Calculated properties

Y2NiAu in P21/m
functional: r²SCAN
CIELAB lightness: 81
color coordinate a*: -2
CIE 1976 b* coordinate: 4
CIELAB chroma C*: 4

Nb2RhSe6 in C2/m
functional: r2SCAN+rVV10
CIELAB lightness: 67
color coordinate a*: 2
CIE 1976 b* coordinate: -2
CIELAB chroma C*: 3

LaScSb in P4/nmm
functional: r2SCAN+rVV10
CIELAB lightness: 66
color coordinate a*: 5
CIE 1976 b* coordinate: -2
CIELAB chroma C*: 6

MgHfPdIn in F-43m
functional: r²SCAN
CIELAB lightness: 70
color coordinate a*: 3
CIE 1976 b* coordinate: 7
CIELAB chroma C*: 7

Co2Pt3Cu in No. 123
functional: r²SCAN
CIELAB lightness: 85
color coordinate a*: 0.00
CIE 1976 b* coordinate: 2
CIELAB chroma C*: 2

CaLa3Fe in No. 221
functional: r²SCAN
CIELAB lightness: 81
color coordinate a*: -1
CIE 1976 b* coordinate: 3
CIELAB chroma C*: 4

Sb2Se in No. 11
functional: r2SCAN+rVV10
CIELAB lightness: 78
color coordinate a*: -2
CIE 1976 b* coordinate: -2
CIELAB chroma C*: 3

Y4MgAg2Zn in R-3m
functional: r²SCAN
CIELAB lightness: 73
color coordinate a*: 2
CIE 1976 b* coordinate: 4
CIELAB chroma C*: 5

Mg2NbIr5B2 in No. 127
functional: r²SCAN
CIELAB lightness: 75
color coordinate a*: 2
CIE 1976 b* coordinate: 1
CIELAB chroma C*: 2

Sr2Pd3P3 in No. 71
functional: r²SCAN
CIELAB lightness: 66
color coordinate a*: 4
CIE 1976 b* coordinate: 0.00
CIELAB chroma C*: 4

Sr2RhN2 in No. 139
functional: r²SCAN
CIELAB lightness: 65
color coordinate a*: 1
CIE 1976 b* coordinate: -13
CIELAB chroma C*: 14

TlAuBr3 in No. 36
functional: r2SCAN+rVV10
CIELAB lightness: 51
color coordinate a*: 1
CIE 1976 b* coordinate: 8
CIELAB chroma C*: 8

Zr2AgN in No. 63
functional: r²SCAN
CIELAB lightness: 78
color coordinate a*: 2
CIE 1976 b* coordinate: 7
CIELAB chroma C*: 7

Pd3RhTe8 in No. 12
functional: r2SCAN+rVV10
CIELAB lightness: 87
color coordinate a*: -1
CIE 1976 b* coordinate: 2
CIELAB chroma C*: 2

YPd2In in No. 194
functional: r²SCAN
CIELAB lightness: 71
color coordinate a*: 11
CIE 1976 b* coordinate: 5
CIELAB chroma C*: 13

Sr2Pt3GaSn4 in No. 115
functional: r²SCAN
CIELAB lightness: 81
color coordinate a*: -1
CIE 1976 b* coordinate: 15
CIELAB chroma C*: 15

ordered Sr0.25Ca0.75Zn2 in No. 160
functional: r²SCAN
CIELAB lightness: 88
color coordinate a*: 6
CIE 1976 b* coordinate: 1
CIELAB chroma C*: 6

CuIr5S8 in No. 216
functional: r²SCAN
CIELAB lightness: 65
color coordinate a*: 3
CIE 1976 b* coordinate: -7
CIELAB chroma C*: 8

Rh6AuZn5 in No. 71
functional: r²SCAN
CIELAB lightness: 79
color coordinate a*: 0.00
CIE 1976 b* coordinate: 0.00
CIELAB chroma C*: 1

TaRuIrZn in No. 216
functional: r²SCAN
CIELAB lightness: 78
color coordinate a*: 1
CIE 1976 b* coordinate: 5
CIELAB chroma C*: 5

MoGaAl in No. 1
functional: r²SCAN
CIELAB lightness: 76
color coordinate a*: -1
CIE 1976 b* coordinate: 4
CIELAB chroma C*: 5

La2Pt3Al4Sn in No. 115
functional: r²SCAN
CIELAB lightness: 76
color coordinate a*: 4
CIE 1976 b* coordinate: 0.00
CIELAB chroma C*: 4

Mg3Pd20Si6 in No. 225
functional: r²SCAN
CIELAB lightness: 79
color coordinate a*: 5
CIE 1976 b* coordinate: 6
CIELAB chroma C*: 8

EuCdPb in No. 186
functional: r²SCAN
CIELAB lightness: 83
color coordinate a*: -3
CIE 1976 b* coordinate: 2
CIELAB chroma C*: 4

Zr4ZnC2 in Cmcm
functional: r²SCAN
CIELAB lightness: 70
color coordinate a*: -1
CIE 1976 b* coordinate: 2
CIELAB chroma C*: 2

Pd2ZnAl in No. 225
functional: r²SCAN
CIELAB lightness: 83
color coordinate a*: 5
CIE 1976 b* coordinate: 30
CIELAB chroma C*: 30

Ba2PtAuAs2 in No. 187
functional: r2SCAN+rVV10
CIELAB lightness: 68
color coordinate a*: -3
CIE 1976 b* coordinate: 8
CIELAB chroma C*: 8

Ba4Pt2Au in No. 122
functional: r²SCAN
CIELAB lightness: 65
color coordinate a*: 25
CIE 1976 b* coordinate: 15
CIELAB chroma C*: 30

La6AsP3S2 in No. 12
functional: r2SCAN+rVV10
CIELAB lightness: 59
color coordinate a*: -3
CIE 1976 b* coordinate: -2
CIELAB chroma C*: 4

Hf2IrSi2 in No. 71
functional: r²SCAN
CIELAB lightness: 74
color coordinate a*: 2
CIE 1976 b* coordinate: 2
CIELAB chroma C*: 3

Pd4Au2Zn3 in No. 12
functional: r²SCAN
CIELAB lightness: 81
color coordinate a*: 1
CIE 1976 b* coordinate: 6
CIELAB chroma C*: 6

W4Mo4Cr in No. 69
functional: r²SCAN
CIELAB lightness: 81
color coordinate a*: -1
CIE 1976 b* coordinate: 0.00
CIELAB chroma C*: 1